At the PBEsol level, NbCu in P4/mmm shows an elastic stiffness coefficient c13 of 144.5 GPa, an elastic stiffness coefficient c33 of 257.7 GPa, an elastic stiffness coefficient c44 of 114.1 GPa, a ν_VRH of 0.352, a longitudinal wave speed c_L in a polycrystal of 5.392 km s⁻¹ and a v_t (polycrystal) of 2.577 km s⁻¹.
At the r2SCAN+D3(BJ) level, AlPGeS in P3m1, No. 156 shows an elastic stiffness coefficient c13 of 12.09 GPa, an elastic stiffness coefficient c33 of 31.64 GPa, an elastic stiffness coefficient c44 of 9.36 GPa and a ν_VRH of 0.238.
At the PBEsol level, KLiTe (potassium lithium telluride) in P6_3/mmc, No. 194 shows an elastic stiffness coefficient c13 of 11.35 GPa, an elastic stiffness coefficient c33 of 21.58 GPa, an elastic stiffness coefficient c44 of 13.99 GPa, a ν_VRH of 0.211, a longitudinal wave speed c_L in a polycrystal of 3.474 km s⁻¹ and a v_t (polycrystal) of 2.103 km s⁻¹.
According to r2SCAN+D3(BJ), NiCa2O3Br in P4/nmm, No. 129 has an elastic stiffness coefficient c13 of 28.50 GPa, an elastic stiffness coefficient c33 of 50.86 GPa, an elastic stiffness coefficient c44 of 26.75 GPa, a largest on-site spin moment of 0.865 Bohr magnetons and a ν_VRH of 0.229.
According to LDA, Mg2ScSn in P4/mmm has an elastic stiffness coefficient c13 of 31.23 GPa, an elastic stiffness coefficient c33 of 114.9 GPa, an elastic stiffness coefficient c44 of 53.62 GPa, a ν_VRH of 0.206, a longitudinal wave speed c_L in a polycrystal of 5.493 km s⁻¹ and a v_t (polycrystal) of 3.342 km s⁻¹.
At the AM05 level, NiAs-type PtSn in P63/mmc shows an elastic stiffness coefficient c13 of 96.61 GPa, an elastic stiffness coefficient c33 of 301.3 GPa, an elastic stiffness coefficient c44 of 67.61 GPa, a ν_VRH of 0.373, a longitudinal wave speed c_L in a polycrystal of 3.922 km s⁻¹ and a v_t (polycrystal) of 1.767 km s⁻¹.
At the PBEsol level, ordered Zn2Se0.5S0.5Po in I-4, No. 82 shows an elastic stiffness coefficient c13 of 45.28 GPa, an elastic stiffness coefficient c33 of 74.54 GPa, an elastic stiffness coefficient c44 of 33.99 GPa, a ν_VRH of 0.308, a longitudinal wave speed c_L in a polycrystal of 3.668 km s⁻¹ and a v_t (polycrystal) of 1.931 km s⁻¹.
According to PBEsol, AgCd2AlSe4 (silver cadmium aluminum selenide) in I-42m, No. 121 has an elastic stiffness coefficient c13 of 49.60 GPa, an elastic stiffness coefficient c33 of 67.08 GPa, an elastic stiffness coefficient c44 of 23.28 GPa, a ν_VRH of 0.364, a longitudinal wave speed c_L in a polycrystal of 3.826 km s⁻¹ and a v_t (polycrystal) of 1.767 km s⁻¹.
According to r2SCAN, ZrAl2Si (zirconium aluminum silicide) in I4/mmm, No. 139 has an elastic stiffness coefficient c13 of 44.60 GPa, an elastic stiffness coefficient c33 of 217.8 GPa, an elastic stiffness coefficient c44 of 73.91 GPa, a ν_VRH of 0.215, a longitudinal wave speed c_L in a polycrystal of 7.272 km s⁻¹ and a v_t (polycrystal) of 4.381 km s⁻¹.
According to rVV10, CaInSCl in R3m has an elastic stiffness coefficient c13 of 14.59 GPa, an elastic stiffness coefficient c33 of 31.72 GPa, an elastic stiffness coefficient c44 of 8.19 GPa and a ν_VRH of 0.295.
According to PBEsol, BaLaCoO4 (barium lanthanum cobalt oxide) in I4mm, No. 107 has an elastic stiffness coefficient c13 of 86.31 GPa, an elastic stiffness coefficient c33 of 118.8 GPa, an elastic stiffness coefficient c44 of 65.81 GPa, a largest on-site spin moment of 1.887 Bohr magnetons, a ν_VRH of 0.291 and a longitudinal wave speed c_L in a polycrystal of 5.325 km s⁻¹.
According to PBEsol, ordered AlP0.2As0.2Sb0.6 in R3m, No. 160 has an elastic stiffness coefficient c13 of 33.23 GPa, an elastic stiffness coefficient c33 of 121.0 GPa, an elastic stiffness coefficient c44 of 28.66 GPa, a ν_VRH of 0.272, an estimated Vickers hardness (empirical correlation) of 4.940 GPa and a longitudinal wave speed c_L in a polycrystal of 5.196 km s⁻¹.
According to optPBE-vdW, LiThNTe in R-3m has an elastic stiffness coefficient c13 of 35.54 GPa, an elastic stiffness coefficient c33 of 112.6 GPa, an elastic stiffness coefficient c44 of 39.94 GPa, a ν_VRH of 0.260, a longitudinal wave speed c_L in a polycrystal of 4.005 km s⁻¹ and a v_t (polycrystal) of 2.281 km s⁻¹.
According to PBEsol, La2Hf2O5Se2 in I4/mmm has an elastic stiffness coefficient c13 of 82.96 GPa, an elastic stiffness coefficient c33 of 159.4 GPa, an elastic stiffness coefficient c44 of 36.62 GPa, a ν_VRH of 0.305, a longitudinal wave speed c_L in a polycrystal of 5.137 km s⁻¹ and a v_t (polycrystal) of 2.721 km s⁻¹.
At the PBEsol level, BaNbSb2 in R-3m shows an elastic stiffness coefficient c13 of 53.18 GPa, an elastic stiffness coefficient c33 of 105.2 GPa, an elastic stiffness coefficient c44 of 53.44 GPa, a ν_VRH of 0.297, a longitudinal wave speed c_L in a polycrystal of 3.828 km s⁻¹ and a v_t (polycrystal) of 2.057 km s⁻¹.
At the PBEsol level, W2Co3Cu in R-3m shows an elastic stiffness coefficient c13 of 188.2 GPa, an elastic stiffness coefficient c33 of 472.0 GPa, an elastic stiffness coefficient c44 of 130.2 GPa, a largest on-site spin moment of 0.387 Bohr magnetons, a ν_VRH of 0.291 and a longitudinal wave speed c_L in a polycrystal of 5.829 km s⁻¹.